Simulation summary

crystal; space group; system; functional; remark; emission linewidth at room temperature for hole capture by the +1 charge state [eV]
HfZrO4; P2_1, #4; missing O atom (v_O), Wyck. 2a, frac. coords. 0.43 0.14 0.37; r2SCAN with HSE06 band edges; further charges may be stable; 0.61